At the DFT (PBE) level, monoclinic Ge₂N₂O (Cc) shows a volume of the unit cell (20 atoms) of 199.1 Å³.
At the DFT (r2SCAN) level, orthorhombic Ag₃In (Pmmn) shows a volume of the unit cell of 146.6 Å³ and a number of atoms in the cell of 8.
At the DFT (r2SCAN) level, Ga2AlPAs2 (Pm) shows a volume of the unit cell of 263.4 Å³ and a number of atoms in the cell of 12.
According to DFT (r2SCAN), monoclinic Ta₃Nb₄VC₂N₆ (Cm) has a volume of the unit cell of 342.9 Å³ and a number of atoms in the cell of 32.